First-principles data

Na2MnGe2Se6 (space group I4/mcm) was studied in revTPSS, where its formation energy per atom equals -0.6 eV atom⁻¹. Within r2SCAN+rVV10, cubic SrCaAgBi (space group F$\bar{4}$3m) is found to have an energy above the convex hull of 102 meV per atom, an E$_{coh}$ per atom of 3.16 eV atom⁻¹, a density of 6.25 g/cm³ and a ΔH$_{f}$ (incl. SOC) of -0.676 eV atom⁻¹.